At the r2SCAN+rVV10 level, Bi-2234 (Cu4Bi2Ca3Sr2O12) shows a shortest Cu–O distance of 1.88 Å, a shortest Bi–O distance of 2.03 Å, a shortest Ca–O distance of 2.43 Å and a shortest Sr–O distance of 2.60 Å.